Computed values

formula; space group; functional; Vzz at the Tl nucleus [×10²¹ V/m²]; Tl-site field-gradient asymmetry parameter; Vzz at the In nucleus [×10²¹ V/m²]; In-site field-gradient asymmetry parameter; In quadrupolar coupling constant CQ (absolute value) [MHz]; In NQR frequency ν_NQR (highest line) [MHz]
Tl3Ce3InS8; R-3m, no. 166; r2SCAN+rVV10; -8.29; 0.17; 0.14; 0.00; 2.68; 0.447